Computed values

When V_S in AgPS in Pnma (growth conditions most conducive to defect formation) is calculated with r²SCAN with HSE06 band edges, the energy of defect formation with the Fermi level at the gap centre is 0.78 eV.
We ran r²SCAN+U+rVV10 shifted to the HSE06 gap on VIBr in P21/m and found that its refractive index n (λ → ∞) is 2.06, its electronic part of the relative permittivity (εel) is 4.22, its real refractive index (589 nm) is 2.12, its static electronic birefringence is 0.071, its Δn at 589 nm is 0.083 and its constringence is 24.
We ran r²SCAN+rVV10 shifted to the HSE06 gap on CsBePuSe3 in P21/m and found that its theoretical energy difference ΔE (absorption onset minus band gap) is 0.01 eV, its photon energy hν at the 10 per micron onset of direct absorption is 2.35 eV, its α_dir(589 nm) is 0.00 per μm and its ideal solar conversion efficiency of a 0.5 micron thick PV cell without phonon-assisted absorption is 17.9 %.
When SrCa2LaIn4 in R-3m is calculated with r2SCAN, the lightness in the CIE L*a*b* color space is 83, the CIELAB a* is -1, the CIELAB yellow-blue coordinate b* is -1 and the chroma (C*ab) is 1.
When n-type conduction in BaCa2PdO5 in Immm is calculated with HSE06 + SOC, the Seebeck coefficient at 900 K and a carrier concentration of 1e+18 cm⁻³ is -665 μV K⁻¹, the Seebeck coefficient at 900 K and a carrier concentration of 1e+19 cm⁻³ is -470 μV K⁻¹, the Seebeck coefficient at 900 K and a carrier concentration of 1e+20 cm⁻³ is -278 μV K⁻¹ and the Seebeck coefficient at 900 K and a carrier concentration of 1e+21 cm⁻³ is -93 μV K⁻¹.
We ran r²SCAN+rVV10 on KCdZnCl5 in C2/c and found that its electron effective mass mn* (density of states) is 0.46 m₀, its Nc at 300 K is 7.8e+18 per cm³, its spacing of the two lowest CBs is 1.57 eV, its hole eff. mass is 4.0 m₀, its hole DOS mass mdh is 8.4 m₀ and its VB effective density of states at 300 K is 6.1e+20 per cm³.
We ran r²SCAN with HSE06 band edges on crystalline Ti3ZrN4 on amorphous Al2O3 with 4.5 O/nm² between them (remark: a learned potential made the glass; doubtful) and found that its p-SBH is 3.334 eV.
We ran r2SCAN on MnCoP2 in P21/m and found that its mean Bader charge on manganese atoms is 0.67 e, its mean Bader charge on cobalt atoms is 0.23 e and its mean Bader charge on phosphorus atoms is -0.45 e.
When MnPaReO6 in P-31c is calculated with r²SCAN+U, the electron effective mass mn* (density of states) is 5.5 m₀, the Nc at 300 K is 3.2e+20 per cm³, the CB1–CB2 separation within the CBM spin channel is 0.01 eV, the separation between the spin-up and spin-down conduction band minima is 0.29 eV, the hole eff. mass is 7.8 m₀ and the hole DOS mass mdh is 5.8 m₀.
We ran r²SCAN+rVV10 with HSE06 band edges on Pm-3m CsPbCl3(110) on R-3m SrCN2(01-12) and found that its valence band step from the substrate to the film is 1.39 eV.
When V_O in HfZr3O8 in P1 (1a site, fractional coordinates 0.34, 0.36, 0.4, growth limit where the defect forms most readily) is calculated with r²SCAN with HSE06 band edges (remark: further charges may be stable), the formation energy at the VBM for charge state +2 is -6.38 eV, the formation energy at the VBM for charge state +1 is -2.89 eV, the formation energy at the VBM for charge state 0 is 1.13 eV, the formation energy at the VBM for charge state -1 is 6.01 eV and the formation energy at the VBM for charge state -2 is 10.96 eV.
When KTl2InBr4 in P2/m is calculated with HSE06, the theoretical E_gap is 2.33 eV.